Simulation summary

Calculations on TmMgIn (P-62m) with r2SCAN yield a worst-axis ρ_0λ of 88.4 ×10⁻¹⁶ Ω m². With r2SCAN+rVV10 with HSE06 band edges, we obtain for platinum(111) bonded to zirconia(−111) (baddeleyite type) a Φ_Bn of 2.26 eV.